| crystal | symmetry | system | method | remark | result |
|---|---|---|---|---|---|
| GaCo$_{3}$Ge$_{2}$ | P6/mmm | Va$_{\mathrm{Ge}}^{0}$ center, supercell of 36 atoms | EV93 | doubtful | net spin magnetisation per cell 8.018 μ_B |
| ZnKRbGe | Amm2 | Sr$_{\mathrm{K}}$ center, 1 of 8 replaced | r2SCAN+rVV10 | doubtful | net spin magnetisation per cell 0.038 μ_B; largest single-site spin moment (m$_{max}$) 0.002 μ_B |
| Rb$_{2}$Sb$_{2}$Al$_{2}$O$_{7}$ | P$\bar{3}$m1 | N$_{\mathrm{O}}$ center (5-fold site), 1 of 14 replaced | r2SCAN | - | net spin magnetisation per cell 1 μ_B; largest single-site spin moment (m$_{max}$) 0.585 μ_B |
| CoOsBaO$_{6}$ | P312 | Va$_{\mathrm{O}}^{0}$ center, supercell of 27 atoms | vdW-DF2 | - | net spin magnetisation per cell 3.001 μ_B; largest single-site spin moment (m$_{max}$) 0.835 μ_B |
| bismuth orthosilicate | I$\bar{4}$3d | Be$_{\mathrm{Si}}$ center, 1 of 6 replaced | PBEsol | doubtful: the moment doesn't fit the electron count, so bands are partly filled on this k-mesh | net spin magnetisation per cell 0.989 μ_B; largest single-site spin moment (m$_{max}$) 0.088 μ_B |
| VMo$_{3}$Se$_{7}$Te | P3m1 | Sb$_{\mathrm{Se}}$ center (site 7 of 7), 3.57% Sb doping | HSE06+D3(BJ) | - | net spin magnetisation per cell 3.433 μ_B; largest single-site spin moment (m$_{max}$) 1.383 μ_B |
| gadolinium titanate | Fd$\bar{3}$m | Hf$_{\mathrm{Gd}}$ center, 1 of 8 replaced | PBEsol | - | net spin magnetisation per cell 48 μ_B; largest single-site spin moment (m$_{max}$) 6.819 μ_B |
| CuAsO$_{4}$ | C2/c | Va$_{\mathrm{Cu}}^{0}$ center, supercell of 36 atoms | vdW-DF-cx | - | net spin magnetisation per cell 3 μ_B; largest single-site spin moment (m$_{max}$) 0.638 μ_B |
| thortveitite-type scandium pyrosilicate | - | Cu$_{\mathrm{Si}}$ center, 16.7% Cu doping | r2SCAN | - | net spin magnetisation per cell 2.999 μ_B; largest single-site spin moment (m$_{max}$) 1.102 μ_B |
| Al$_{4}$CuMo | P4/mmm | Cr$_{\mathrm{Mo}}$ center, 1 of 4 replaced | HSE03 | doubtful | net spin magnetisation per cell 1.1 μ_B |
| In$_{4}$FeTi$_{7}$N$_{4}$ | P$\bar{3}$m1 | dopant pair: middle | HSE06 | - | net spin magnetisation per cell 6.219 μ_B; largest single-site spin moment (m$_{max}$) 3.265 μ_B |
| Cu3P2O8 | R3 | neutral O vacancy (2-fold site), 26-atom cell | PBEsol | not the ground state | net spin magnetisation per cell 4 μ_B; largest single-site spin moment (m$_{max}$) 0.580 μ_B |
| β-InSe | P63/mmc | Ir substituting for In, 1 in 16 | vdW-DF2 | doubtful | net spin magnetisation per cell 0.209 μ_B; largest single-site spin moment (m$_{max}$) 0.128 μ_B |
| HfMnAs$_{2}$O$_{8}$ | I$\bar{4}$m2 | Va$_{\mathrm{As}}^{0}$ center (site 2 of 2), supercell of 36 atoms | r2SCAN | not the ground state; doubtful | net spin magnetisation per cell 10 μ_B; largest single-site spin moment (m$_{max}$) 4.139 μ_B |
| Ti2Cr2CN3 | R-3m | neutral Cr vacancy, 32-atom cell | HISS | - | net spin magnetisation per cell 15.23 μ_B; largest single-site spin moment (m$_{max}$) 2.602 μ_B |
| CrRbSe$_{2}$ | R$\bar{3}$m | Cr$_{\mathrm{i}}^{0}$ center, supercell of 28 atoms | MS0 | - | net spin magnetisation per cell 21 μ_B; largest single-site spin moment (m$_{max}$) 3.093 μ_B |
| SnCdCu$_{2}$Se$_{3}$Te | Cm | Ni$_{\mathrm{Cu}}$ center, 25% Ni doping | r2SCAN+rVV10 | - | net spin magnetisation per cell 1.076 μ_B; largest single-site spin moment (m$_{max}$) 0.922 μ_B |
| BaCu2O4 | I41/a | Cl substituting for O, 1 in 16 | PBEsol | - | net spin magnetisation per cell 1 μ_B; largest single-site spin moment (m$_{max}$) 0.222 μ_B |